hybrid DFT (HSE06) gives Ru(In) in In2O3 glass (remark: this method missed its lab check; a learned potential made the glass; only 3 of 6 sites gave a value) a standard deviation over sites of the vertical level above valence band (charge -1 to 0) of 0.62 eV. SOGGA predicts that VWCr2 (Fm-3m) has a lowest optical phonon at the zone centre (negative if imaginary) of 241.1 cm⁻¹. DFT (r2SCAN) gives Ca2AgIrO6 (P1) a magnetic moment of 0.00 μB per atom. hybrid DFT (HSE06) predicts that Pb3CdSe4 (Amm2) (at a pressure of 2 GPa) has an onset of strong absorption (10 per μm) of 1.885 eV, a reflectance at 589 nm of 47.77 %, a refractive index at 589 nm of 5.233, a refractive index at 193 nm of 1.184 and an extinction coefficient at 193 nm of 1.975. r2SCAN and r2SCAN+rVV10 gives MgZnTeSe (R3m) (remark: signs depend on the cell's orientation) an electrons' part of the Pockels coefficient (r22) of -2.00 pm/V, an electrons' part of the Pockels coefficient (r33) of 2.11 pm/V, an electrons' part of the Pockels coefficient (r13) of -0.91 pm/V and an electrons' part of the Pockels coefficient (r51) of -0.97 pm/V. r2SCAN+U gives MnInMoF6 (P-31c) a rms displacement at 298 K (F, c) of 0.208 Å and a rms displacement at 298 K (F, perpendicular to c) of 0.168 Å. DFT (r2SCAN) gives Mn2Au4Zn3 (C2/m) a log moment slope with log volume of 0.31. G0W0+BSE predicts that CdHfO3 (R-3) has a refractive index at 589 nm with excitons of 2.127. DFT (r2SCAN) gives CaNbSbO6 (P-31c) (T/K = 600) a frequency below which heat is carried in 100 nm grains (50%) of 76 cm-1 and a frequency below which heat is carried in 100 nm grains (90%) of 243 cm-1. r2SCAN+rVV10 predicts that aluminum silicon lanthanum oxide glass (Al0.67Si0.17La0.16O1.585) (remark: a learned potential made the glass; this method failed its lab check; its conductivities tend to be low) has a Allen-Feldman thermal conductivity (600 K) of 1.22 W/(m K). MS-B86bl gives BaSrHgP2 (Cmc21) a volume of 29.1 Å³ per atom. vdW-DF-cx predicts that K2LiSb (F-43m) has a hole mass (harmonic mean over directions) of 0.386 m_e. DFT (r2SCAN) gives sodium hexanitrorhodate(III) (R-3m) an isochoric specific heat at 298 K of 0.820 J/(g K). PET-OMAD-S (machine-learned potential) gives Be2SnPbSb4 (I-4) a formation energy of 0.09 eV per atom. HSE06 with spin–orbit coupling gives electrons in La2HfO5 (C2/c) a Seebeck coefficient at 300 K (doping 1e+18 per cm³) of -461 μV/K, a Seebeck coefficient at 300 K (doping 1e+19 per cm³) of -267 μV/K, a Seebeck coefficient at 300 K (doping 1e+20 per cm³) of -102 μV/K and a Seebeck coefficient at 300 K (doping 1e+21 per cm³) of -20 μV/K. DFT (r2SCAN) gives HfNi4Al3 (R-3m) a states at Fermi level with spin-orbit coupling of 0.53 per eV per atom and a cohesive energy with spin-orbit coupling of 4.99 eV/atom. r2SCAN+rVV10 gives the Al4CO4 (010) (Cmc21)/Al2O3 (100) (C2/m) interface a work of separation of 0.65 J/m², a shortest distance across of 1.94 Å and an interface dipole of 0.29 eV. GAM gives the (010) face of RhCu5Al6 (Cmmm) (12.6-Å-thick slab) a density of states within about 0.2 eV of the Fermi level of 0.253 states/eV per atom. r2SCAN+rVV10 gives C7H5IO (P212121) an energy above hull of 252 meV/atom, a cohesive energy of 5.05 eV/atom, a density of 2.34 g/cm³ and a formation energy with spin-orbit coupling of -0.049 eV/atom. r2SCAN+rVV10 predicts that NbPt2Se4Te2 (Cm) (+1% strain along [010], no Poisson relaxation) has a mean distance to the nearest neighbour of 2.551 Å, a shortest distance from Se to its first shell of neighbours of 2.445 Å and a longest distance from Se to its first shell of neighbours of 2.674 Å. DFT (r2SCAN) gives GaCmTeO6 (P-31c) a distance to the next valence band of its spin of 0.00 eV. DFT (r2SCAN) gives MoPt (P4/mmm) a lowest optical phonon at the zone centre (negative if imaginary) of 129.7 cm⁻¹. DFT (r2SCAN) gives magnesium hafnate (R3c) a bulk modulus of 172 GPa. r2SCAN with HSE06 band edges predicts that Bi vacancy in CaBi2O4 (C2/m) (in the growth that favours it most) has a formation energy with Fermi level at valence band top (charge +1) of 2.88 eV, a formation energy with Fermi level at valence band top (charge 0) of 3.64 eV and a formation energy with Fermi level at valence band top (charge -3) of 7.18 eV.